DFT results

MgTi$_{3}$Pt$_{4}$ (R-3m), in the unit cell of MgTi$_{3}$Co$_{4}$ by PBEsol+DMFT => electronic heat capacity coefficient γ 15.976 mJ/(mol K²)
Ti$_{2}$NbMn$_{3}$ (P4/mmm) by PBEsol+DMFT => electronic heat capacity coefficient γ 14.940 mJ/(mol K²)
Ni$_{8}$Sb (I4/mmm) by PBEsol+DMFT => electronic heat capacity coefficient γ 73.107 mJ/(mol K²)
Fe$_{3}$Rh$_{5}$ (P4/mmm) by PBEsol+DMFT => electronic heat capacity coefficient γ 102.96 mJ/(mol K²)
SrNiSi (P4/nmm) by PBEsol+DMFT => electronic heat capacity coefficient γ 4.647 mJ/(mol K²)
Hf$_{2}$TaNbGe$_{2}$ (Immm) by PBEsol+DMFT => electronic heat capacity coefficient γ 6.414 mJ/(mol K²)
TiMo8 (C2/m), (100) surface, 6.0 Å film by PBEsol+DMFT => electronic heat capacity coefficient γ 28.728 mJ/(mol K²)
V$_{2}$AuS$_{4}$ (Imm2) by PBEsol+DMFT => electronic heat capacity coefficient γ 18.578 mJ/(mol K²)